DFT results

Crystal	Symmetry	Theory	Remark	Result
Sc5Sb2As2S	Imm2	PBEsol	-	volume of the conventional unit cell 423.9 Å³; number of formula units Z 2; volume per atom 21.20 Å³
HfMoCu	P4/nmm	TM	doubtful: the cell isn't fully relaxed	cell volume (Z = 2) 95.31 Å³
KLiMoO4	P63	r2SCAN	-	unit cell volume 694.7 Å³; number of atoms in the cell 42; volume per atom 16.54 Å³
SrZrTeO6	P312	PBEsol	-	unit cell volume 132.3 Å³; number of atoms in the cell 9; volume per atom 14.70 Å³
LiSrPuTe3	P2_1/m, no. 11	r2SCAN+rVV10	-	volume of the unit cell 391.7 Å³; number of formula units Z 2; volume per atom 32.64 Å³
BiScMoO6	P-31c	r2SCAN	-	unit cell volume 237.4 Å³; number of formula units Z 2
MgBe3O4	P6_3mc, no. 186	r2SCAN	-	volume of the unit cell (16 atoms) 128.1 Å³
YPtSe	P4/nmm, no. 129	r2SCAN+rVV10	-	conventional cell volume 127.4 Å³; number of formula units Z 2
CrB-type VB	-	r2SCAN	-	conventional cell volume (8 atoms) 71.73 Å³
CsYMgSe3	Cmcm, no. 63	r2SCAN+rVV10	-	cell volume V (Z = 4) 742.8 Å³
AgRhS2	P-3m1, no. 164	vdW-DF-cx	-	unit-cell volume 67.84 Å³; number of atoms in the cell 4; volume per atom 16.96 Å³
Zn2GeO4	R-3	HSE06	-	volume of the conventional unit cell (hexagonal axes) 1691 Å³; number of formula units Z 18